First-principles data

ZnFe$_{2}$Ba$_{3}$O$_{9}$ (space group P$\bar{3}$m1, trigonal), Sr atom occupying a Ba lattice site (site 1 of 2), site fraction 1/6
functional: GGA-PBEsol
remark: doubtful: two programs disagree under PBEsol
ΔE$_{sub}$: -0.16 eV

In$_{4}$CuBa (space group Pmma, orthorhombic)
functional: r²SCAN
ratio of absorption cross-section to particle volume for a small sphere suspended in water at wavelengths of 400 to 700 nm: 11 μm²/μm³
ratio of absorption cross-section to particle volume for a small sphere suspended in water at wavelengths of 700 to 1350 nm: 3.4 μm²/μm³

BaCu$_{2}$P$_{2}$O$_{8}$ (space group P$\bar{1}$, triclinic)
functional: r²SCAN
ΔE$_{f}$: -2.17 eV per atom

Ca6RhTe2 (space group P-62m)
functional: r2SCAN+rVV10
remark: metallic, and in good metals electrons carry most of the heat
B/G: 1.62
longitudinal acoustic velocity: 4.23 km s⁻¹
sound velocity v$_{T}$ (shear mode): 2.47 km s⁻¹
average speed of sound: 2.74 km s⁻¹
Debye temperature θ$_{D}$: 263 K
glass limit of κ$_{lat}$: 0.53 W m⁻¹ K⁻¹